r2SCAN+rVV10 run on K2MgZrSe4 (P2/m) finished: E(VB) − E(VB−1) = 0.00 eV
r²SCAN run on MgCu2-type DyAl₂ finished: total e–ph coupling constant = 0.49, percentage of the electron-phonon coupling constant λ from the three lowest branches = 24 %, superconducting critical temperature Tc in the absence of 4f moments = 1.3 K, anisotropic superconducting Tc neglecting 4f magnetic moments = 1.5 K, McMillan Tc neglecting 4f magnetic moments = 1.5 K, superconducting transition temperature from the Allen–Dynes equation without 4f moments = 1.6 K
r²SCAN run on K2Ge2TaNbO10 (Pc) finished: formation enthalpy = -2.47 eV atom⁻¹
r2SCAN+rVV10 run on triclinic C₁₀H₁₃N₂O₇Re (P1̄) finished: mean N Bader volume = 11.8 Å3, mean H Bader volume = 5.1 Å3, mean Re Bader volume = 14.1 Å3, mean C Bader volume = 8.1 Å3, mean O Bader volume = 17.3 Å3
r2SCAN+U shifted to the HSE06 gap run on V2SiO5 (Fddd) finished: long-wavelength refractive index = 1.94, optical permittivity ε_opt = 3.77, refractive index at 589 nm = 1.99, Δn(λ → ∞) = 0.106, birefringence (λ = 589 nm) = 0.111, Abbe number Vd = 24
r2SCAN+SOC run on orthorhombic K₄P₃ (Cmcm), hole carriers (remark: The undoped crystal's own electrons and holes change the coefficient by 10 μV/K or more up to 10²¹ per cm³ at 300 K, up to 10²¹ at 600 K and up to 10²¹ at 900 K, and the second set's often at heavier doping and lower temperature too. Those values, of which some even have their sign reversed, hang on the overlap, and on giving electrons and holes the same relaxation time. r2SCAN can close a real gap. HSE06 gives these bands no gap) finished: thermopower at 300 K for a doping level of 1e+21 cm⁻³ = 1 uV/K
r2SCAN+rVV10 run on orthorhombic Ta₂PdTe₅ (Cmcm) finished: absolute value of the nuclear quadrupole coupling constant of tantalum = 683 MHz, highest pure quadrupole resonance frequency of tantalum = 145 MHz
r²SCAN run on tetragonal MgZr₂Au₃ (P4/mmm) finished: Zr spin moment magnitude (with SOC) = 0.46 Bohr magnetons